{"compound": "rutile SnO2", "space_group": "P42/mnm", "system": "Zn on Sn's site", "method": "DFT (r2SCAN)", "charge-state transition level (0/+1) referenced to the VBM [eV]": -0.19, "charge-state transition level (-1/0) referenced to the VBM [eV]": 0.19, "charge-state transition level (-2/-1) referenced to the VBM [eV]": 0.67}
{"compound": "ferroelectric orthorhombic zirconia", "system": "substitutional Co impurity at the Zr site", "method": "r2SCAN with HSE06 band edges", "charge-state transition level (-1/0) referenced to the VBM [eV]": 1.48, "charge-state transition level (-1/0) under the CBM [eV]": 4.02, "charge-state transition level (-2/-1) referenced to the VBM [eV]": 2.29, "charge-state transition level (-2/-1) under the CBM [eV]": 3.20, "charge-state transition level (-3/-2) referenced to the VBM [eV]": 4.90, "charge-state transition level (-3/-2) under the CBM [eV]": 0.59}
{"compound": "ordered Ca3SbAs0.5P0.5", "space_group": "P21/c", "system": "antisite Sb on the P sublattice", "method": "hybrid DFT (HSE06)", "remark": "further charges may be stable", "charge-state transition level (0/+2) referenced to the VBM [eV]": 0.11, "charge-state transition level (0/+2) under the CBM [eV]": 1.58}
{"compound": "zinc selenite (ZnSeO3)", "space_group": "Pnma", "system": "substitutional S impurity at the O site, Wyckoff position 8d at (0.19, 0.08, 0.37)", "method": "r2SCAN with HSE06 band edges", "remark": "further charges may be stable", "charge-state transition level (-4/0) referenced to the VBM [eV]": 3.90, "charge-state transition level (-4/0) under the CBM [eV]": 1.28}
{"compound": "SrAg2SiS4", "space_group": "I222", "system": "Si vacancy", "method": "r2SCAN with HSE06 band edges", "charge-state transition level (-2/0) referenced to the VBM [eV]": 0.33, "charge-state transition level (-2/0) under the CBM [eV]": 1.38, "charge-state transition level (-4/-2) referenced to the VBM [eV]": 1.01, "charge-state transition level (-4/-2) under the CBM [eV]": 0.70}
{"compound": "sinoite (disilicon dinitride oxide)", "system": "vacant O site", "method": "r2SCAN with HSE06 band edges", "remark": "further charges may be stable", "charge-state transition level (0/+2) referenced to the VBM [eV]": 1.32, "charge-state transition level (0/+2) under the CBM [eV]": 5.29, "charge-state transition level (-1/0) referenced to the VBM [eV]": 5.72, "charge-state transition level (-1/0) under the CBM [eV]": 0.89, "charge-state transition level (-2/-1) referenced to the VBM [eV]": 6.44, "charge-state transition level (-2/-1) under the CBM [eV]": 0.16}
{"compound": "In2Si2O7", "space_group": "C2/m", "system": "interstitial O", "method": "r2SCAN with HSE06 band edges", "charge-state transition level (0/+1) referenced to the VBM [eV]": 1.54, "charge-state transition level (0/+1) under the CBM [eV]": 3.17, "charge-state transition level (-2/0) referenced to the VBM [eV]": 2.78, "charge-state transition level (-2/0) under the CBM [eV]": 1.93}
{"compound": "aluminum nitride (AlN)", "system": "Sc–S defect pair (Sc_Al–S_N)", "method": "hybrid DFT (HSE06)", "remark": "at or just beyond a band edge in HSE06", "charge-state transition level (-1/0) referenced to the VBM [eV]": 5.70, "charge-state transition level (-1/0) under the CBM [eV]": -0.10}
{"compound": "Sm2Ti2O5S2", "space_group": "I4/mmm", "system": "interstitial H", "method": "r2SCAN with HSE06 band edges", "remark": "further charges may be stable; 4f levels left out", "charge-state transition level (-1/+1) referenced to the VBM [eV]": 1.90}
{"compound": "cubic yttrium oxide", "system": "substitutional Ge impurity at the Y site", "method": "hybrid DFT (HSE06)", "charge-state transition level (-1/+1) referenced to the VBM [eV]": 3.65, "charge-state transition level (-1/+1) under the CBM [eV]": 2.01}
{"compound": "X1-yttrium orthosilicate", "system": "substitutional Cl impurity at the O site, Wyck. 4e, frac. coords [0.11, 0.12, 0.94]", "method": "DD-RSH-CAM", "remark": "further charges may be stable", "charge-state transition level (-1/+1) referenced to the VBM [eV]": 7.07, "charge-state transition level (-1/+1) under the CBM [eV]": 1.11}
{"compound": "Hf3O3N2", "space_group": "Cm", "system": "substitutional S impurity at the N site, Wyckoff position 2a (0.82, 0, 0.06)", "method": "r2SCAN with HSE06 band edges", "charge-state transition level (-3/-2) referenced to the VBM [eV]": 4.54}